Simulation summary

| compound | space group | case | theory | remark | result |
|---|---|---|---|---|---|
| LaPdSb | P63/mmc | electrons | r²SCAN with spin–orbit coupling | The undoped crystal's own electrons and holes change the coefficient by 10 μV/K or more up to 10²¹ per cm³ at 300 K, up to 10²¹ at 600 K and up to 10²¹ at 900 K, and the second set's often at heavier doping and lower temperature too. Those values, of which some even have their sign reversed, hang on the overlap, and on giving electrons and holes the same relaxation time | Seebeck coefficient at 900 K (doping 1e+18 per cm³) 2 μV/K; Seebeck coefficient at 900 K (doping 1e+19 per cm³) 1 μV/K; Seebeck coefficient at 900 K (doping 1e+21 per cm³) -73 μV/K |
| Al2Ge2O7 | C2/c | electrons | HSE06 with spin–orbit coupling | - | Seebeck coefficient at 900 K (doping 1e+18 per cm³) -519 μV/K; Seebeck coefficient at 900 K (doping 1e+19 per cm³) -323 μV/K; Seebeck coefficient at 900 K (doping 1e+20 per cm³) -144 μV/K |
| calcium selenate (CaSeO<sub>4</sub>) | No. 88 | hole carriers | HSE06 with spin–orbit coupling | The holes are so heavy that they may hop rather than move in bands, which the calculation assumes | Seebeck coefficient at 900 K (doping 1e+18 per cm³) 895 μV/K; Seebeck coefficient at 900 K (doping 1e+19 per cm³) 696 μV/K; Seebeck coefficient at 900 K (doping 1e+20 per cm³) 498 μV/K; Seebeck coefficient at 900 K (doping 1e+21 per cm³) 300 μV/K |
| ordered ZnGeAs<sub>1.5</sub>P<sub>0.5</sub> | No. 5 | n-type carriers | r²SCAN with spin–orbit coupling | The undoped crystal's own electrons and holes change the coefficient by 10 μV/K or more up to 10¹⁸ per cm³ at 900 K, and the second set's often at heavier doping and lower temperature too. Those values hang on the gap, and on giving electrons and holes the same relaxation time. r2SCAN usually makes a gap too narrow. HSE06 gives these bands a gap of 1.30 eV | Seebeck coefficient at 900 K (doping 1e+18 per cm³) -571 μV/K; Seebeck coefficient at 900 K (doping 1e+19 per cm³) -399 μV/K; Seebeck coefficient at 900 K (doping 1e+20 per cm³) -232 μV/K; Seebeck coefficient at 900 K (doping 1e+21 per cm³) -106 μV/K |
| YTiO<sub>3</sub>F | No. 12 | n-type carriers | r²SCAN with spin–orbit coupling | The electrons are so heavy that they may hop rather than move in bands, which the calculation assumes | Seebeck coefficient at 900 K (doping 1e+18 per cm³) -799 μV/K; Seebeck coefficient at 900 K (doping 1e+19 per cm³) -601 μV/K; Seebeck coefficient at 900 K (doping 1e+20 per cm³) -402 μV/K; Seebeck coefficient at 900 K (doping 1e+21 per cm³) -200 μV/K |
| CaB<sub>2</sub>S<sub>4</sub> | No. 66 | hole carriers | r²SCAN with spin–orbit coupling | - | Seebeck coefficient at 900 K (doping 1e+18 per cm³) 709 μV/K; Seebeck coefficient at 900 K (doping 1e+19 per cm³) 511 μV/K; Seebeck coefficient at 900 K (doping 1e+20 per cm³) 314 μV/K; Seebeck coefficient at 900 K (doping 1e+21 per cm³) 133 μV/K |
| vacancy-ordered double perovskite cesium hexachloroplatinate(IV) | No. 225 | n-type carriers | r²SCAN with spin–orbit coupling | - | Seebeck coefficient at 900 K (doping 1e+18 per cm³) -705 μV/K; Seebeck coefficient at 900 K (doping 1e+19 per cm³) -507 μV/K; Seebeck coefficient at 900 K (doping 1e+20 per cm³) -310 μV/K; Seebeck coefficient at 900 K (doping 1e+21 per cm³) -123 μV/K |
| copper zinc tin sulphide (Cu<sub>2</sub>ZnSnS<sub>4</sub>) | No. 112 | n-type carriers | HSE06 with spin–orbit coupling | - | Seebeck coefficient at 900 K (doping 1e+18 per cm³) -440 μV/K; Seebeck coefficient at 900 K (doping 1e+19 per cm³) -252 μV/K; Seebeck coefficient at 900 K (doping 1e+20 per cm³) -124 μV/K |
| ordered Sn<sub>0.8</sub>Ge<sub>0.2</sub>Te<sub>0.8</sub>Se<sub>0.2</sub> | No. 160 | n-type carriers | HSE06 with spin–orbit coupling | - | Seebeck coefficient at 900 K (doping 1e+18 per cm³) -53 μV/K; Seebeck coefficient at 900 K (doping 1e+19 per cm³) -138 μV/K; Seebeck coefficient at 900 K (doping 1e+20 per cm³) -213 μV/K |
| Y<sub>6</sub>TeO<sub>12</sub> | No. 148 | n-type carriers | r²SCAN with spin–orbit coupling | - | Seebeck coefficient at 900 K (doping 1e+18 per cm³) -631 μV/K; Seebeck coefficient at 900 K (doping 1e+19 per cm³) -433 μV/K; Seebeck coefficient at 900 K (doping 1e+20 per cm³) -242 μV/K; Seebeck coefficient at 900 K (doping 1e+21 per cm³) -83 μV/K |
| AgHfVO5 | C2/c | holes | r²SCAN with spin–orbit coupling | The holes are so heavy that they may hop rather than move in bands, which the calculation assumes | Seebeck coefficient at 900 K (doping 1e+18 per cm³) 822 μV/K; Seebeck coefficient at 900 K (doping 1e+19 per cm³) 624 μV/K; Seebeck coefficient at 900 K (doping 1e+20 per cm³) 425 μV/K; Seebeck coefficient at 900 K (doping 1e+21 per cm³) 224 μV/K |
| praseodymium orthoniobate (PrNbO<sub>4</sub>) | No. 15 | n-type carriers | DFT-HSE06 | - | Seebeck coefficient at 900 K (doping 1e+18 per cm³) -767 μV/K; Seebeck coefficient at 900 K (doping 1e+19 per cm³) -569 μV/K; Seebeck coefficient at 900 K (doping 1e+20 per cm³) -373 μV/K; Seebeck coefficient at 900 K (doping 1e+21 per cm³) -189 μV/K |
| NaBeAs | No. 194 | hole carriers | HSE06 with spin–orbit coupling | - | Seebeck coefficient at 900 K (doping 1e+18 per cm³) 648 μV/K; Seebeck coefficient at 900 K (doping 1e+19 per cm³) 451 μV/K; Seebeck coefficient at 900 K (doping 1e+20 per cm³) 265 μV/K; Seebeck coefficient at 900 K (doping 1e+21 per cm³) 126 μV/K |
| Ag<sub>2</sub>MgGeO<sub>4</sub> | No. 82 | hole carriers | HSE06 with spin–orbit coupling | - | Seebeck coefficient at 900 K (doping 1e+18 per cm³) 841 μV/K; Seebeck coefficient at 900 K (doping 1e+19 per cm³) 643 μV/K; Seebeck coefficient at 900 K (doping 1e+20 per cm³) 444 μV/K; Seebeck coefficient at 900 K (doping 1e+21 per cm³) 245 μV/K |
| AlCl3 | No. 12 | n-type conduction | r²SCAN with spin–orbit coupling | - | Seebeck coefficient at 900 K (doping 1e+18 per cm³) -726 μV/K; Seebeck coefficient at 900 K (doping 1e+19 per cm³) -528 μV/K; Seebeck coefficient at 900 K (doping 1e+20 per cm³) -332 μV/K; Seebeck coefficient at 900 K (doping 1e+21 per cm³) -148 μV/K |
| Cu<sub>2</sub>MoO<sub>4</sub> | No. 70 | n-type carriers | HSE06 with spin–orbit coupling | - | Seebeck coefficient at 900 K (doping 1e+18 per cm³) -817 μV/K; Seebeck coefficient at 900 K (doping 1e+19 per cm³) -618 μV/K; Seebeck coefficient at 900 K (doping 1e+20 per cm³) -420 μV/K; Seebeck coefficient at 900 K (doping 1e+21 per cm³) -224 μV/K |
| tetradymite (Bi<sub>2</sub>Te<sub>2</sub>S) | No. 166 | hole carriers | r²SCAN with spin–orbit coupling | The undoped crystal's own electrons and holes change the coefficient by 10 μV/K or more up to 10¹⁸ per cm³ at 300 K, up to 10¹⁹ at 600 K and up to 10²⁰ at 900 K, and the second set's often at heavier doping and lower temperature too. Those values, of which some even have their sign reversed, hang on the gap, and on giving electrons and holes the same relaxation time. r2SCAN usually makes a gap too narrow. HSE06 gives these bands a gap of 0.18 eV | Seebeck coefficient at 900 K (doping 1e+20 per cm³) 245 μV/K; Seebeck coefficient at 900 K (doping 1e+21 per cm³) 129 μV/K |
| Na<sub>2</sub>NiO<sub>2</sub> | No. 36 | hole carriers | r²SCAN+U with spin–orbit coupling | - | Seebeck coefficient at 900 K (doping 1e+18 per cm³) 894 μV/K; Seebeck coefficient at 900 K (doping 1e+19 per cm³) 696 μV/K; Seebeck coefficient at 900 K (doping 1e+20 per cm³) 498 μV/K; Seebeck coefficient at 900 K (doping 1e+21 per cm³) 298 μV/K |
| rankinite (tricalcium disilicate) | - | hole carriers | HSE06 with spin–orbit coupling | - | Seebeck coefficient at 900 K (doping 1e+18 per cm³) 771 μV/K; Seebeck coefficient at 900 K (doping 1e+19 per cm³) 573 μV/K; Seebeck coefficient at 900 K (doping 1e+20 per cm³) 375 μV/K; Seebeck coefficient at 900 K (doping 1e+21 per cm³) 180 μV/K |
| CuZn<sub>2</sub>AlSe<sub>4</sub> | No. 121 | hole carriers | r²SCAN with spin–orbit coupling | - | Seebeck coefficient at 900 K (doping 1e+18 per cm³) 763 μV/K; Seebeck coefficient at 900 K (doping 1e+19 per cm³) 566 μV/K; Seebeck coefficient at 900 K (doping 1e+20 per cm³) 371 μV/K; Seebeck coefficient at 900 K (doping 1e+21 per cm³) 193 μV/K |
| Ba<sub>2</sub>Zn<sub>2</sub>P<sub>2</sub>O | No. 12 | n-type carriers | r²SCAN with spin–orbit coupling | - | Seebeck coefficient at 900 K (doping 1e+18 per cm³) -528 μV/K; Seebeck coefficient at 900 K (doping 1e+19 per cm³) -334 μV/K; Seebeck coefficient at 900 K (doping 1e+20 per cm³) -155 μV/K |
| Sr4Al6MoO16 | I-4m2 | electrons | HSE06 with spin–orbit coupling | The electrons are so heavy that they may hop rather than move in bands, which the calculation assumes | Seebeck coefficient at 900 K (doping 1e+18 per cm³) -747 μV/K; Seebeck coefficient at 900 K (doping 1e+19 per cm³) -549 μV/K; Seebeck coefficient at 900 K (doping 1e+20 per cm³) -350 μV/K; Seebeck coefficient at 900 K (doping 1e+21 per cm³) -145 μV/K |
| M-diniobium pentoxide | - | n-type carriers | HSE06 with spin–orbit coupling | - | Seebeck coefficient at 900 K (doping 1e+18 per cm³) -547 μV/K; Seebeck coefficient at 900 K (doping 1e+19 per cm³) -349 μV/K; Seebeck coefficient at 900 K (doping 1e+20 per cm³) -160 μV/K |
| ZrSi<sub>2</sub>O<sub>6</sub> | No. 15 | hole carriers | r²SCAN with spin–orbit coupling | - | Seebeck coefficient at 900 K (doping 1e+18 per cm³) 833 μV/K; Seebeck coefficient at 900 K (doping 1e+19 per cm³) 635 μV/K; Seebeck coefficient at 900 K (doping 1e+20 per cm³) 436 μV/K; Seebeck coefficient at 900 K (doping 1e+21 per cm³) 238 μV/K |
| Ba<sub>2</sub>TiSe<sub>3</sub>S | No. 71 | hole carriers | HSE06 with spin–orbit coupling | - | Seebeck coefficient at 900 K (doping 1e+18 per cm³) -110 μV/K; Seebeck coefficient at 900 K (doping 1e+19 per cm³) -4 μV/K; Seebeck coefficient at 900 K (doping 1e+20 per cm³) 282 μV/K; Seebeck coefficient at 900 K (doping 1e+21 per cm³) 143 μV/K |
| palmierite-type strontium orthovanadate | - | n-type carriers | r²SCAN with spin–orbit coupling | - | Seebeck coefficient at 900 K (doping 1e+18 per cm³) -809 μV/K; Seebeck coefficient at 900 K (doping 1e+19 per cm³) -611 μV/K; Seebeck coefficient at 900 K (doping 1e+20 per cm³) -413 μV/K; Seebeck coefficient at 900 K (doping 1e+21 per cm³) -216 μV/K |
| strontium nitride iodide (Sr<sub>2</sub>NI) | No. 166 | hole carriers | HSE06 with spin–orbit coupling | The holes are so heavy that they may hop rather than move in bands, which the calculation assumes | Seebeck coefficient at 900 K (doping 1e+18 per cm³) 918 μV/K; Seebeck coefficient at 900 K (doping 1e+19 per cm³) 720 μV/K; Seebeck coefficient at 900 K (doping 1e+20 per cm³) 522 μV/K; Seebeck coefficient at 900 K (doping 1e+21 per cm³) 323 μV/K |
| tetragonal inverse spinel zinc orthogermanate | - | hole carriers | r²SCAN with spin–orbit coupling | - | Seebeck coefficient at 900 K (doping 1e+18 per cm³) 840 μV/K; Seebeck coefficient at 900 K (doping 1e+19 per cm³) 641 μV/K; Seebeck coefficient at 900 K (doping 1e+20 per cm³) 443 μV/K; Seebeck coefficient at 900 K (doping 1e+21 per cm³) 245 μV/K |
| Ba2PO3N | Pnma | holes | r²SCAN with spin–orbit coupling | - | Seebeck coefficient at 900 K (doping 1e+18 per cm³) 773 μV/K; Seebeck coefficient at 900 K (doping 1e+19 per cm³) 575 μV/K; Seebeck coefficient at 900 K (doping 1e+20 per cm³) 377 μV/K; Seebeck coefficient at 900 K (doping 1e+21 per cm³) 186 μV/K |
| gallium(III) arsenate (GaAsO<sub>4</sub>) | No. 20 | n-type carriers | r²SCAN with spin–orbit coupling | - | Seebeck coefficient at 900 K (doping 1e+18 per cm³) -538 μV/K; Seebeck coefficient at 900 K (doping 1e+19 per cm³) -342 μV/K; Seebeck coefficient at 900 K (doping 1e+20 per cm³) -159 μV/K |
| Na5Hf2F13 | C2/m | holes | r²SCAN with spin–orbit coupling | The holes are so heavy that they may hop rather than move in bands, which the calculation assumes | Seebeck coefficient at 900 K (doping 1e+18 per cm³) 853 μV/K; Seebeck coefficient at 900 K (doping 1e+19 per cm³) 654 μV/K; Seebeck coefficient at 900 K (doping 1e+20 per cm³) 456 μV/K; Seebeck coefficient at 900 K (doping 1e+21 per cm³) 256 μV/K |
| rubidium germanium trichloride (RbGeCl<sub>3</sub>) | No. 11 | n-type carriers | r²SCAN with spin–orbit coupling | - | Seebeck coefficient at 900 K (doping 1e+18 per cm³) -805 μV/K; Seebeck coefficient at 900 K (doping 1e+19 per cm³) -607 μV/K; Seebeck coefficient at 900 K (doping 1e+20 per cm³) -410 μV/K; Seebeck coefficient at 900 K (doping 1e+21 per cm³) -222 μV/K |